| compound | space group | theory | result |
|---|---|---|---|
| Mg4SSe3 | Amm2 | r²SCAN | volume of the conventional unit cell 403.8 Å³; number of formula units Z 2 |
| TlMgTiBr6 | Cc | r²SCAN+U+rVV10 | unit cell volume (36 atoms) 1137 Å³ |
| FeNiB2 | Amm2 | r²SCAN | conventional cell volume 63.76 Å³; number of formula units Z 2 |
| HfP2O6F2 | P-3m1 | r²SCAN+D3(BJ) | unit cell volume 145.6 Å³; number of atoms in the cell 11 |
| IrCo6Ag5 | Cmmm | r²SCAN | cell volume 341.8 Å³; number of formula units Z 2; volume per atom 14.24 Å³ |
| CsLiSnCl6 | P312 | r²SCAN | cell volume (9 atoms) 289.2 Å³ |
| ZnTa2S6 | P42/mnm | GGA-PBEsol | cell volume V 356.6 Å³; number of formula units Z 2; volume per atom 19.81 Å³ |
| Ga8SbAs7 | C2 | r²SCAN | cell volume (32 atoms) 750.1 Å³ |
| C4H5IN4O2 | P-1 | r²SCAN+rVV10 | volume of the conventional unit cell 366.4 Å³; number of atoms in the cell 32; volume per atom 11.45 Å³ |
| YBiOS2 | Ima2 | r²SCAN | conventional cell volume (20 atoms) 414.3 Å³; volume per atom 20.71 Å³ |
| BaV6O12 | I4/m | r²SCAN+U | cell volume V (Z = 4) 879.3 Å³ |
| Pd2Ag5Au5 | C2/m | r²SCAN | volume of the unit cell (24 atoms) 406.1 Å³ |
| KInO2 | P-3m1 | r²SCAN | conventional cell volume (4 atoms) 58.92 Å³ |
| Pb2MgTeO6 | R3 | r²SCAN | conventional cell volume (hexagonal axes) 382.5 Å³; number of formula units Z 3 |
| ScVNO | P4/mmm | HSE06 | unit cell volume 42.15 Å³; number of atoms in the cell 4 |
| Ga2Al3As5 | I-4m2 | PBE+D4 | unit cell volume (20 atoms) 455.9 Å³ |